Simulation summary

r2SCAN gives Cd5Se4Te [Immm] an enthalpy of formation of -0.58 eV per atom.
rev-vdW-DF2 gives BaCu [P63/mmc] an enthalpy of formation of -0.10 eV per atom.